| Crystal | Symmetry | Method | Shear modulus μ [GPa] | Modulus of elasticity in tension [GPa] | Poisson coefficient | Volumetric mass density [g cm⁻³] | Bulk modulus under hydrostatic loading [GPa] | Elastic anisotropy index Aᵁ |
|---|---|---|---|---|---|---|---|---|
| MgCrV(PO4)2F2 | P-1, triclinic | r²SCAN+U | 61.5 | 154 | 0.25 | 3.39 | 98.9 | 1.2 |